## Rh2Sn5 [C2/c]
r²SCAN results
cell volume (28 atoms): 603.1 Å³

## Sr<sub>2</sub>Y<sub>3</sub>ScO<sub>8</sub> [Pmn2<sub>1</sub>]
r²SCAN results
unit cell volume: 392.5 Å³
number of formula units Z: 2
volume per atom: 14.02 Å³

## Hf3V2O10 [R-3m]
GGA-PBEsol results
cell volume (hexagonal axes): 440.1 Å³
number of formula units Z: 3
volume per atom: 9.780 Å³

## Rb<sub>2</sub>Sn<sub>4</sub>TeCl<sub>8</sub> [P-1]
HSEsol results
unit-cell volume: 517.8 Å³
number of atoms in the cell: 15

## BaAgIn<sub>3</sub> [Cmcm]
r²SCAN results
unit cell volume: 564.8 Å³
number of formula units Z: 4

## MgAs<sub>3</sub>P [Pc]
GGA-PBEsol results
volume of the unit cell (10 atoms): 220.8 Å³

## Sn<sub>6</sub>Ge<sub>5</sub>Si [Cm]
r²SCAN+SOC results
cell volume: 684.7 Å³
number of formula units Z: 2

## Co2FeAl [Fm-3m]
r²SCAN results
unit cell volume (16 atoms): 181.1 Å³
volume per atom: 11.32 Å³